Computed values

* C₁₂H₁₂NaO₁₂Tb (space group C222₁): r2SCAN+rVV10 volume of the conventional unit cell 1526 Å³, number of formula units Z 4, volume per atom 10.04 Å³
* Li₆LaAs₃ (space group P1): DFT (r2SCAN) cell volume V (20 atoms) 360.2 Å³
* Sc₅Sn₃ (space group P6₃/mcm): optB86b-vdW cell volume 367.5 Å³, number of formula units Z 2, volume per atom 22.97 Å³
* ThV₂O₇ (space group P6₃/mmc): DFT (r2SCAN) unit cell volume 459.4 Å³, number of formula units Z 2, volume per atom 22.97 Å³
* Ba₂CN₂BrI (space group P1): DFT (r2SCAN) cell volume V (Z = 1) 204.3 Å³
* Au (space group Im-3m): DFT (LDA) conventional cell volume 33.21 Å³, number of atoms in the cell 2, volume per atom 16.60 Å³
* Na2MgSn (space group P63/mmc): r2SCAN+rVV10 unit-cell volume 217.8 Å³, number of atoms in the cell 8, volume per atom 27.23 Å³
* InGaSc₂N₄ (space group R3m): DFT (r2SCAN) unit cell volume (hexagonal axes) 334.9 Å³, number of atoms in the cell 24, volume per atom 13.96 Å³
* Ag₂₄RuSb₇O₃₂ (space group C2): DFT (r2SCAN) unit-cell volume (128 atoms) 1774 Å³, volume per atom 13.86 Å³
* Ba₃Sc₂O₆ (space group I4/mmm): hybrid DFT (HSE06) volume of the conventional unit cell (Z = 2) 366.7 Å³
* Ga₂TiO₅ (space group Cmcm): DFT (r2SCAN) cell volume V (Z = 4) 354.9 Å³
* Ru₃PtNi₂ (space group P3m1): DFT (LDA) unit cell volume 75.38 Å³, number of atoms in the cell 6